Computed values

[RPBE] ZrSiO4 in Pmc21: conventional cell volume (12 atoms) = 185.1 Å³
[DFT-r2SCAN] indium titanium nitride In2Ti9N8 in P-3m1: conventional cell volume = 212.6 Å³, number of formula units Z = 1
[PET-OMat-S (machine-learned potential)] V-Cu-Ga compound VCuGa2 in P4/mmm: conventional cell volume = 54.83 Å³, number of formula units Z = 1, volume per atom = 13.71 Å³
[r²SCAN+D3(BJ)] bismuth selenide Bi3Se4 in R-3m: conventional cell volume (hexagonal axes, 21 atoms) = 610.6 Å³
[DFT-PBEsol] Cr3Si-type V3Pt: conventional cell volume (Z = 2) = 107.4 Å³, volume per atom = 13.43 Å³
[DFT-r2SCAN] uranium rhodium carbide URhC2 in Pmmn: conventional cell volume = 101.5 Å³, number of atoms in the cell = 8, volume per atom = 12.69 Å³
[PET-OMAD-S (machine-learned potential)] InAlPAs in Pmm2: conventional cell volume (4 atoms) = 96.13 Å³
[PET-OMat-S (machine-learned potential)] GeSi4C4Sn in P3m1: conventional cell volume (10 atoms) = 133.6 Å³, volume per atom = 13.36 Å³
[DFT-PBEsol] Al2B3N4Sb in Imm2: conventional cell volume = 210.3 Å³, number of atoms in the cell = 20
[r²SCANh] bismuth gallium aluminum oxide BiGa28Al3O48 in P1: conventional cell volume (80 atoms) = 840.0 Å³, volume per atom = 10.50 Å³
[DFT-r2SCAN] Ni2Si in Pmmn: conventional cell volume = 64.60 Å³, number of formula units Z = 2
[DFT-r2SCAN] Rb2AuF4 in C2/c: conventional cell volume (Z = 4) = 580.2 Å³, volume per atom = 20.72 Å³
[HSEsol] calcium rhodium nickel silicide CaRhNiSi2 in I-4m2: conventional cell volume (10 atoms) = 153.6 Å³
[GFN1-xTB (tight binding)] indium gallium nitride In3Ga2N5 in Cm: conventional cell volume = 306.4 Å³, number of formula units Z = 2, volume per atom = 15.32 Å³
[DFT-r2SCAN] palladium telluride Pd2Te in Fm-3m: conventional cell volume (12 atoms) = 241.6 Å³
[DFT-PBEsol] Nb2AlC MAX phase in P63/mmc: conventional cell volume = 114.5 Å³, number of atoms in the cell = 8
[DFT-PBEsol] calcium magnesium bismuth hydride CaMgBiH in P4/nmm: conventional cell volume = 170.5 Å³, number of atoms in the cell = 8
[DFT-r2SCAN] lanthanum yttrium manganese sulfide La2YMnS5 in Cmc21: conventional cell volume (36 atoms) = 815.8 Å³, volume per atom = 22.66 Å³
[DFT-r2SCAN] Ga2Al3PAs4 in R3m: conventional cell volume (hexagonal axes) = 670.2 Å³, number of formula units Z = 3, volume per atom = 22.34 Å³
[BLYP] ruthenium iron zinc carbide RuFe2ZnC in P4/mmm: conventional cell volume (5 atoms) = 61.14 Å³
[PBEsol+D3(BJ)] Al5GaNP3As2 in Pm: conventional cell volume = 227.5 Å³, number of formula units Z = 1
[DFT-HSE06] barium gallium oxide Ba2Ga2O5 in Imma: conventional cell volume = 518.4 Å³, number of atoms in the cell = 36
[OFR2] Zn6Se4TeS in C222: conventional cell volume (24 atoms) = 543.6 Å³, volume per atom = 22.65 Å³
[DFT-r2SCAN] In4SnC2S in P-6m2: conventional cell volume = 147.9 Å³, number of formula units Z = 1, volume per atom = 18.49 Å³